Calculated properties

With r2SCAN, we obtain for CaO (space group I4/mcm) a density of 2.53 g/cm³ and an energy above competing phases of 165 meV/atom. Measurements on CaO (phase not stated) find a density of 3.35 g/cm³ (cubic). Calculations on KNaCl2 (space group P4/mmm) with r2SCAN+rVV10 yield a density of 2.08 g/cm³, an energy above competing phases of 54 meV/atom and a cohesive energy of 3.33 eV/atom. In the lab, Na0.5K0.5Cl (alloy, Fm-3m) shows a density of 2.0538 g/cm³ (X-ray density from lattice constant). With r2SCAN+rVV10, we obtain for Tl4SnS4 (space group P2_1/c) a density of 6.96 g/cm³, an energy above competing phases of -13 meV/atom and a cohesive energy of 3.30 eV/atom. When it is measured, the density is 6.9 g/cm³. With r2SCAN+rVV10, we obtain for SnBr3 (space group R-3) a density of 4.72 g/cm³, an energy above competing phases of 49 meV/atom and a cohesive energy of 2.71 eV/atom. With r2SCAN, we obtain for CsCl-type ScMg a density of 2.47 g/cm³, an energy above competing phases of -14 meV/atom, a cohesive energy of 2.91 eV/atom and a states at Fermi level of 1.02 per eV per atom. Calculations on ScTaN2 (space group P6_3/mmc) with r2SCAN+rVV10 yield a density of 9.89 g/cm³, a cohesive energy of 7.48 eV/atom and a states at Fermi level of 0.007 per eV per atom. With optB86b-vdW, we obtain for Ta2TeSe3 (space group R3m) a density of 8.70 g/cm³, an energy above competing phases of 22 meV/atom and a states at Fermi level of 0.96 per eV per atom. Calculations on Chevrel phase LuMo6S8 with r2SCAN yield a density of 6.20 g/cm³, an energy above competing phases of -7 meV/atom, a cohesive energy of 5.15 eV/atom and a states at Fermi level of 0.36 per eV per atom.